Calculated properties

## Ba2AgGa3 (Fmmm)
DFT (r2SCAN) results
bulk modulus: 39 GPa

## Y4Rh2IrGa (P4/mmm)
DFT (r2SCAN) results
bulk modulus: 107 GPa

## Zr2AgNiCu2In2 (P-4m2)
PET-OMat-S (machine-learned potential) results
bulk modulus: 116 GPa

## sodalite-type Na4Ga3Ge3O12Cl
DFT (r2SCAN) results
bulk modulus: 56 GPa

## Ba2Zn2SbAsF2 (P4mm)
DFT (r2SCAN) results
bulk modulus: 51 GPa

## ZrCoSi (P4/nmm)
DFT (r2SCAN) results
bulk modulus: 149 GPa

## Na2WTcO6 (P21/c)
r²SCAN+U results
bulk modulus: 146 GPa

## Mg2Si5N8 (Cc)
DFT (r2SCAN) results
bulk modulus: 165 GPa

## HoRhGe (Pnma)
DFT (r2SCAN) results
bulk modulus: 132 GPa

## VCoAl5 (P4/mmm)
DFT (r2SCAN) results
bulk modulus: 117 GPa

## ordered CdGeAs0.5P1.5 (C2)
DFT (r2SCAN) results
bulk modulus: 70 GPa

## Zr2Sn (P4/nmm)
DFT (PBEsol) results
bulk modulus: 111 GPa

## ferrotapiolite (FeTa2O6)
r²SCAN+U results
bulk modulus: 206 GPa

## VCrB2 (Amm2)
DFT (r2SCAN) results
bulk modulus: 303 GPa

## Ca3SnSi2O9 (P21/c)
DFT (r2SCAN) results
bulk modulus: 119 GPa

## C4H6O2N2 (P21/c)
r²SCAN+rVV10 results
bulk modulus: 23 GPa